First-principles data

- tetragonal Mo2B (I4/mcm), (001) surface: the study of adsorption in HSE06 (starting from r²SCAN's structures) ΔE_H* (HSE06) -1.08 eV, ΔE_N* (HSE06) -2.26 eV, HSE06 adsorption energy of H relative to that of N 1.19 eV